DFT results

PbSi₃C₃Sn (P3m1, no. 156), freestanding sheet, 1L
functional: rev-vdW-DF2
energy of cleavage: 0.53 J/m²

HfSnS₄ (C2/m, no. 12), freestanding sheet, 2-layer slab
functional: PBE+D3(BJ)
energy of cleavage: 0.36 J/m²